{"compound": "tetragonal Ta4Ge", "space_group": "P4/nbm", "method": "r²SCAN", "net moment [μB/formula unit]": 0.00}
{"compound": "orthorhombic CaCrAs", "space_group": "Pnma", "method": "r²SCAN", "net moment [μB/formula unit]": 0.00}